First-principles data

BAl4Sb5 (I-4) was studied in DFT (LDA), where its unit-cell volume equals 524.0 Å³ and its number of formula units Z equals 2.

β-potassium bismuth sulfide was studied in MACE-MPA-0 (machine-learned potential), where its conventional cell volume (hexagonal axes) equals 335.4 Å³ and its number of formula units Z equals 3.

Within revPBE+D3, magnesite (magnesium carbonate) (R-3c) is found to have a unit cell volume (hexagonal axes, Z = 6) of 284.4 Å³ and a volume per atom of 9.480 Å³.

Within DFT-r2SCAN, LaB12H12 (P31c) is found to have a conventional cell volume (Z = 2) of 490.0 Å³.